## LaAg8Zn4 (I4/mmm, tetragonal)
r2SCAN meta-GGA results
nearest neighbours (Zn–Zn): 2.60 Å
nearest neighbours (Ag–Zn): 2.70 Å
nearest neighbours (Ag–Ag): 2.81 Å
nearest neighbours (La–Ag): 3.30 Å

## Ba3WO6 (R-3), electrons
r²SCAN + SOC results
Seebeck coefficient at 600 K (doping 1e+18 per cm³): -687 μV/K
Seebeck coefficient at 600 K (doping 1e+19 per cm³): -489 μV/K
Seebeck coefficient at 600 K (doping 1e+20 per cm³): -292 μV/K
Seebeck coefficient at 600 K (doping 1e+21 per cm³): -107 μV/K

## Sc2Ti2Ni8Al3Ga (Cm, monoclinic)
SevenNet-0 (machine-learned potential) results
shear modulus (Hill average): 38.69 GPa
Young's modulus (Hill average): 106.3 GPa
highest zone-centre vibration of the computed cell: 330.1 cm⁻¹
energy of mixing from ScTiNi4Al2 and ScTiNi4Ga2 in the P-6m2 structure: -1.319 meV/atom
Poisson's ratio (Hill average): 0.373
longitudinal speed of sound in a polycrystal: 5.661 km/s

## Ti3ZnN (P63/mmc, hexagonal)
r2SCAN meta-GGA results
formation energy: -0.9 eV/atom

## ScAgAuGa (F-43m, cubic)
r2SCAN meta-GGA results
states at the Fermi level per eV per atom of its element (Sc 3d): 0.71
states at the Fermi level per eV per atom of its element (Ag 4d): 0.054
states at the Fermi level per eV per atom of its element (Au 5d): 0.078
states at the Fermi level per eV per atom of its element (Ga 4s): 0.029
states at the Fermi level per eV per atom of its element (Ga 4p): 0.30

## RbV2O6H (C2/c, monoclinic)
r2SCAN meta-GGA results
energy above hull: 81 meV/atom
cohesive energy: 5.18 eV/atom
density: 2.62 g/cm³

## Co4Pt2Al3Ga3 (Pmmm, orthorhombic), 1 + 1 superlattice
r2SCAN meta-GGA results
density of states within about 0.4 eV of the Fermi level: 0.361 states/eV per atom

## K2Y2USe6 (C2/m, monoclinic)
r²SCAN+rVV10 shifted to the HSE06 gap results
refractive index at 589 nm (perpendicular to the ab plane): 2.12
refractive index at 589 nm (at 3° from a): 2.33
refractive index at 589 nm (at 3° from b): 2.33

## orthorhombic Gd3GaO6(110)/tetragonal hafnium oxide (001) junction
r²SCAN+rVV10 results
work of separation: 1.47 J/m²
shortest distance across: 2.04 Å
interface dipole: -1.80 eV

## LiV5Cl12 (C2/m, monoclinic)
r²SCAN+U+rVV10 results
mean Bader charge (Li): 0.91 e
mean Bader charge (V): 1.51 e
mean Bader charge (Cl): -0.71 e

## A15 V3Ir
r2SCAN meta-GGA results
mean Bader basin volume (V): 10.4 Å³
mean Bader basin volume (Ir): 22.6 Å³

## CuZn3 (Cmcm, orthorhombic)
r2SCAN meta-GGA results
electrons per atom (filled shells, Cu 3d): 9.8
band centre from the Fermi level (filled shells, Cu 3d): -3.36 eV
electrons per atom (filled shells, Zn 3d): 10
band centre from the Fermi level (filled shells, Zn 3d): -7.94 eV

## monoclinic barium bismuth oxide (C2/m, monoclinic), molybdenum incorporated on the bismuth sublattice (site 1 of 2), 1 in 6
r2SCAN meta-GGA results
density of states within about 0.4 eV of the Fermi level: 0.096 states/eV per atom

## C3H8ON2 (Fdd2)
r²SCAN+rVV10 shifted to the HSE06 gap results
refractive index at 589 nm (along a): 1.58
refractive index at 589 nm (along b): 1.51
refractive index at 589 nm (along c): 1.60

## Pd6InO8 (Fm-3m, cubic)
r2SCAN meta-GGA results
colour CIELAB (L*): 64
colour CIELAB (a*): -1
colour CIELAB (b*): 3
colour CIELAB (C*): 3

## CaMn2P2 (I4/mmm, tetragonal)
r2SCAN meta-GGA results
energy above hull: 68 meV/atom
cohesive energy: 3.98 eV/atom
density: 3.85 g/cm³